r²SCAN run on Ga2Sn2S5 (space group Pna21) finished: upper limit of the energy barrier to polarisation reversal = 140 meV/atom, upper bound to the double-well depth of the polar distortion = 52.4 meV/atom, intrinsic coercive field Ec (upper bound) = 180 MV/cm, E_nonpolar − E_polar = 140 meV/atom
r²SCAN run on mercuric sulfate (space group Pmn21) finished: upper limit of the energy barrier to polarisation reversal = 67.3 meV/atom, upper bound to the double-well depth of the polar distortion = 67.3 meV/atom, E_nonpolar − E_polar = 67.3 meV/atom